DFT results

1. La4CoSn in C2/m: r²SCAN cell volume (24 atoms) 720.0 Å³
2. VTcO6 in P1: r²SCAN cell volume 105.8 Å³, number of formula units Z 1
3. Zn2PdZr in Imm2: N12 cell volume 127.9 Å³, number of formula units Z 2
4. GaZnV in P63/mmc: GGA-PBEsol cell volume 82.94 Å³, number of formula units Z 2
5. CrRb3H6 in I4/mmm: GGA-PBEsol cell volume (20 atoms) 333.4 Å³
6. KIBr2 in R-3m: GGA-PBEsol cell volume (hexagonal axes) 576.7 Å³, number of atoms in the cell 12
7. PtIrMo6 in Pm-3: MACE-MPA-0 (machine-learned potential) cell volume 124.0 Å³, number of formula units Z 1, volume per atom 15.50 Å³
8. MnHf2 in I4/mmm: rMS-RPBEl cell volume (Z = 2) 105.9 Å³
9. lonsdaleite Si: LAK cell volume (4 atoms) 81.52 Å³, volume per atom 20.38 Å³
10. SrPd2As2 in I4/mmm: SevenNet-0 (machine-learned potential) cell volume (10 atoms) 204.8 Å³, volume per atom 20.48 Å³
11. AlMg14CuO16 in Pmmm: HSE cell volume (Z = 1) 296.6 Å³
12. GaN in P-6m2: AM05 cell volume (Z = 1) 19.84 Å³
13. Cu3As in Pm-3m: PBE+D3 cell volume 50.05 Å³, number of formula units Z 1, volume per atom 12.51 Å³
14. SnNaAs in P63mc: DFT-LDA cell volume (Z = 2) 154.7 Å³
15. Cs2Ga2SO3 in R-3m: DFT-LDA cell volume (hexagonal axes, Z = 3) 514.9 Å³
16. Ir2Ru3Cu3 in P-3m1: r²SCAN cell volume (Z = 2) 211.4 Å³
17. SnMgKCsS4 in I222: GGA-PBEsol cell volume 430.3 Å³, number of formula units Z 2
18. Cu2LaSi2 in I4/mmm: CHGNet 0.3.0 (machine-learned potential) cell volume 172.0 Å³, number of atoms in the cell 10, volume per atom 17.20 Å³
19. RhCe in Pm-3m: GGA-PBE cell volume (2 atoms) 42.46 Å³
20. Rb2PtSi2 in P-3m1: GGA-PBE cell volume 209.4 Å³, number of formula units Z 1, volume per atom 41.89 Å³
21. LiRbSiF6 in P312: r²SCAN cell volume 130.1 Å³, number of formula units Z 1
22. NiPtBi3 in P21/m: SG4 cell volume 226.4 Å³, number of formula units Z 2
23. ErSF in P4/nmm: GGA-PBE cell volume 95.64 Å³, number of formula units Z 2, volume per atom 15.94 Å³
24. CaAlGeN3 in Cc: r²SCAN cell volume 300.0 Å³, number of formula units Z 4